{"compound": "NiMn3Nb2", "space_group": "P6_3/mmc", "method": "DFT-r2SCAN", "unit cell volume (Z = 2) [Å³]": 170.8}
{"compound": "YNbSe4", "space_group": "I41/a", "method": "SevenNet-l3i5 (machine-learned potential)", "unit cell volume (Z = 4) [Å³]": 635.4}
{"compound": "Al2Ga3N2Sb3", "space_group": "Cm", "method": "DFT-PBEsol", "unit cell volume [Å³]": 398.0, "number of atoms in the cell": 20}
{"compound": "AgPt4Sr2Si3", "space_group": "P-4m2", "method": "DFT-r2SCAN", "unit cell volume [Å³]": 191.1, "number of atoms in the cell": 10}